Calculated properties

* Cd2SnO4 (Pbam): MACE-MPA-0 (machine-learned potential) volume of the unit cell (14 atoms) 184.8 Å³
* LuCuO₂ (P6₃/mmc, No. 194): mBEEF volume of the unit cell (8 atoms) 117.5 Å³